formula & space group & system & theory & lattice thermal conductivity along the most conductive direction at room temperature (BTE, r2SCAN) [W/mK] & mean κ_lat at room temperature with no phonon–isotope scattering (r2SCAN phonon BTE) [W/mK] & four-phonon contribution to the total scattering rate of heat-carrying phonons at room temperature (BTE, r2SCAN) [%] & MFP below which phonons contribute 50% of κ_lat at room temperature (r²SCAN, BTE) [nm] & r2SCAN phonon thermal conductivity in the a direction at room temperature from Boltzmann transport theory [W/mK] & component of the lattice thermal conductivity tensor along b at room temperature (DFT-r2SCAN, BTE) [W/mK] \\
\hline
Y2TaReB8 & Pmc21 & temperature: 300 & r²SCAN & 48.74 & 38.89 & 1.4 & 238.9 & 48.74 & 32.43 \\